Calculated properties

With PBEsol+DMFT, we obtain for MgHfPd2 [Fm-3m] (+3% biaxial strain in the (111) plane) an electronic specific heat coefficient of 5.620 mJ/(mol K²).